First-principles data

## La2Ir3PtP4 (P-4m2)
r²SCAN results
platinum 5d occupation number per atom: 8.8
barycentre of the filled part of the Pt 5d band referenced to the Fermi energy: -4.13 eV
phosphorus 3p occupation number per atom: 3.5
barycentre of the filled part of the P 3p band referenced to the Fermi energy: -4.93 eV

## orthorhombic Cu$_{2}$AsSe$_{3}$ (Fdd2)
r²SCAN results
copper 3d occupation number per atom: 9.7
barycentre of the filled part of the Cu 3d band referenced to the Fermi energy: -2.35 eV
arsenic 4s occupation number per atom: 1.8
barycentre of the filled part of the As 4s band referenced to the Fermi energy: -10.93 eV
arsenic 4p occupation number per atom: 2.8
selenium 4p occupation number per atom: 4.6

## tetragonal CuAu$_{7}$Ga$_{2}$Sb$_{2}$ (I4/mmm)
r²SCAN results
gallium 4p occupation number per atom: 2.1
barycentre of the filled part of the Ga 4p band referenced to the Fermi energy: -3.43 eV
antimony 5s occupation number per atom: 1.9
barycentre of the filled part of the Sb 5s band referenced to the Fermi energy: -9.23 eV
antimony 5p occupation number per atom: 3.3
barycentre of the filled part of the Sb 5p band referenced to the Fermi energy: -3.44 eV

## CaIn7 (Fm-3m)
r²SCAN results
indium 5s occupation number per atom: 1.3
barycentre of the filled part of the In 5s band referenced to the Fermi energy: -4.69 eV
indium 5p occupation number per atom: 1.9
barycentre of the filled part of the In 5p band referenced to the Fermi energy: -3.21 eV